Calculated properties

orthorhombic MgSrBaP₂ (space group No. 36) | AMSET without the carriers' screening of phonons (r2SCAN's bands fitted to HSE06's, with spin-orbit coupling) | hole mobility at 600 K (AMSET) 6 cm²/(V s) | p-type PF_max (AMSET, 600 K) 4.9 μW/(cm K²) | p-type Seebeck coefficient S (10¹⁹ cm⁻³, 600 K, AMSET) 402 uV/K | figure of merit zT at 600 K and optimal hole doping, using an assumed value of κl 0.23 | second-best-axis μp at 600 K computed with AMSET 3 cm²/(V s) | polar optical phonon scattering rate of holes in the pure crystal at 600 K 258.1 per ps